| formula | space group | method | speed of sound (shear waves, polycrystal) [km s⁻¹] | elastic Debye temperature θ$_D$ [K] |
|---|---|---|---|---|
| Ag3 Al8 Ir2 Ni2 Pt1 | Amm2 | PET-OMat-S (machine-learned potential) | 2.241 | 309.0 |